First-principles data

Zn-site Li (next to 2 Pd and 10 Zn) in PdZn₈ (space group #139) (1 out of 24) was studied in r2SCAN+D3(BJ)-ATM, where its average DOS within approximately ±0.4 eV of the Fermi level equals 0.227 states/eV per atom.

Within optPBE-vdW, Ru4PtNi (space group Cm) (Cm order with 38% unlike pairs) is found to have an average DOS within approximately ±0.4 eV of the Fermi level of 1.216 states/eV per atom.